| Formula | Space group | System | Method | Result |
|---|---|---|---|---|
| Mn2GaGe | I4/mmm | double counting: fixed, kelvin: 600 | r2SCAN+DMFT at 600 K with a fixed double counting, paramagnetic | band gap of the paramagnetic state from DMFT 0.0 eV; largest screened local moment along one axis from paramagnetic DMFT 2.79 μ_B; maximum instantaneous local moment along a single axis (DMFT) 3.14 μ_B |
| L21 Fe2TiGa | - | - | r2SCAN+DMFT at 600 K with a fixed double counting, paramagnetic | band gap of the paramagnetic state from DMFT 0.0 eV; maximum instantaneous local moment along a single axis (DMFT) 1.78 μ_B; largest screened local moment along one axis from paramagnetic DMFT 0.45 μ_B |